DFT results

At the r²SCAN level, BaYNi2P2 (P-3m1) shows an energy above hull of 63 meV/atom, a cohesive energy of 4.82 eV/atom, a states at Fermi level of 0.32 per eV per atom, an unenhanced Sommerfeld coefficient of 4.50 mJ/(mol K²) and a density of 5.82 g/cm³.
At the r²SCAN level, AlCu<sub>2</sub>InS<sub>4</sub> (I-4) shows a vibrational entropy (50 K) of 28.8 J/(mol K), a vibrational entropy (100 K) of 80.8 J/(mol K), a vibrational entropy (200 K) of 172.0 J/(mol K), a vibrational entropy (298 K) of 239.2 J/(mol K), a vibrational entropy (600 K) of 370.4 J/(mol K) and a vibrational entropy (1000 K) of 470.4 J/(mol K).
According to PBEsol+DMFT, MoO<sub>8</sub>VW<sub>2</sub> (Cmm2) has an electronic heat capacity coefficient γ of 30.25 mJ/(mol K²).
According to r²SCAN, CoZr<sub>4</sub> (I4/m) has an energy above hull of 50 meV/atom, a cohesive energy of 5.57 eV/atom, a states at Fermi level of 1.00 per eV per atom, an unenhanced Sommerfeld coefficient of 11.80 mJ/(mol K²) and a density of 6.85 g/cm³.
At the PBEsol+DMFT level, S<sub>3</sub>Se<sub>3</sub>TaV<sub>2</sub> (Cm) shows an electronic heat capacity coefficient γ of 35.964 mJ/(mol K²).
At the PBEsol+DMFT level, CuNi<sub>2</sub>S<sub>6</sub> (C2/m) shows an electronic heat capacity coefficient γ of 20.925 mJ/(mol K²).
At the PET-OMAD-S (machine-learned potential) level, LuSe<sub>2</sub>Tl (R-3m) shows an entropy at 298.15 K of 197.88 J/(mol K).
At the r²SCAN level, AlNiV<sub>3</sub> (P2<sub>1</sub>/m) shows an energy above hull of 54 meV/atom, a cohesive energy of 4.71 eV/atom, a states at Fermi level of 0.49 per eV per atom, an unenhanced Sommerfeld coefficient of 5.75 mJ/(mol K²) and a density of 6.08 g/cm³.
According to r²SCAN, AuGa<sub>7</sub>Y<sub>2</sub> (P4mm) has an energy above hull of 42 meV/atom, a cohesive energy of 3.66 eV/atom, a states at Fermi level of 0.20 per eV per atom, an unenhanced Sommerfeld coefficient of 4.7 mJ/(mol K²), a density of 7.48 g/cm³ and a formation energy with spin-orbit coupling of -0.512 eV/atom.
According to r²SCAN, Sc4Pd3Al (P4/mmm) has an energy above hull of 15 meV/atom, a cohesive energy of 4.80 eV/atom, a states at Fermi level of 0.61 per eV per atom, an unenhanced Sommerfeld coefficient of 11.44 mJ/(mol K²) and a density of 5.97 g/cm³.
At the r²SCAN level, La3InO3 (C2/m) shows an energy above hull of 7 meV/atom, a cohesive energy of 6.06 eV/atom, a states at Fermi level of 0.16 per eV per atom, an unenhanced Sommerfeld coefficient of 2.66 mJ/(mol K²) and a density of 6.05 g/cm³.
According to r²SCAN, B<sub>3</sub>FeMo<sub>3</sub> (Cmcm) has an energy above hull of 29 meV/atom, a cohesive energy of 6.18 eV/atom, a states at Fermi level of 0.41 per eV per atom, an unenhanced Sommerfeld coefficient of 6.79 mJ/(mol K²) and a density of 8.64 g/cm³.